First-principles data

1. SSeZr (P63mc): r²SCAN+D3(BJ) unit cell volume (6 atoms) 146.6 Å³
2. HfNiTi4 (P4/mmm): DFT-r2SCAN conventional cell volume 100.3 Å³, number of formula units Z 1
3. BiO6ScSr2 (Imm2): SevenNet-0 (machine-learned potential) volume of the conventional unit cell 292.5 Å³, number of formula units Z 2
4. In2Mg (I4/mmm): DFT (LDA) conventional cell volume (6 atoms) 134.4 Å³
5. PbS3SeSn3 (P4/mmm): PET-MAD-S 1.6 (machine-learned potential) unit cell volume (8 atoms) 207.9 Å³
6. MnO6V2 (P42/mnm): r²SCANh unit cell volume (18 atoms) 171.2 Å³
7. defect stannite HgIn2Te4: DFT-PBE cell volume 520.4 Å³, number of formula units Z 2
8. wurtzite CdTe: MACE-MPA-0 (machine-learned potential) cell volume 147.4 Å³, number of atoms in the cell 4
9. rock-salt CaO (Fm-3m): SOGGA unit cell volume 108.5 Å³, number of atoms in the cell 8
10. CdHg2Se5Zn2 (I-4m2): vdW-DF-cx volume of the unit cell 523.9 Å³, number of formula units Z 2
11. Cd7MgTe8 (P3m1): DFT-r2SCAN unit cell volume (16 atoms) 561.6 Å³, volume per atom 35.10 Å³
12. hafnon (HfO4Si): DFT (LDA) unit cell volume 253.3 Å³, number of formula units Z 4
13. Ca2PBr (R-3m): DFT-r2SCAN volume of the unit cell (hexagonal axes, 12 atoms) 325.1 Å³
14. RbBa3(N3)Te3 (P2/m): DFT-r2SCAN cell volume V (10 atoms) 355.6 Å³
15. In4S3Se (P3m1): PBE+D3(BJ) unit-cell volume (8 atoms) 215.0 Å³
16. Bi3OSr5 (I4/mcm): r²SCAN+rVV10 unit cell volume 1191 Å³, number of atoms in the cell 36
17. AsBa2O12Rb3W2 (P21/m): r²SCAN0 unit-cell volume (Z = 2) 820.8 Å³
18. BaO3Sr2 (Immm): r²SCAN+rVV10 conventional cell volume (12 atoms) 219.8 Å³, volume per atom 18.32 Å³
19. Zn5Te4I2 (P-4m2): optB86b-vdW cell volume 340.0 Å³, number of formula units Z 1
20. PaS6ScSr2 (P21/c): r²SCAN+rVV10 cell volume 490.8 Å³, number of atoms in the cell 20
21. HfTaTe4 (C2/m): r²SCAN+rVV10 unit cell volume (Z = 2) 346.1 Å³
22. Br2Mg (P-3m1): r²SCAN+rVV10 volume of the conventional unit cell 79.47 Å³, number of atoms in the cell 3, volume per atom 26.49 Å³
23. CuMnPd14 (P4/mmm): DFT-r2SCAN cell volume V (16 atoms) 235.7 Å³
24. F3O3ReZn (Pmn21): r²SCAN+rVV10 cell volume V 230.2 Å³, number of atoms in the cell 16, volume per atom 14.39 Å³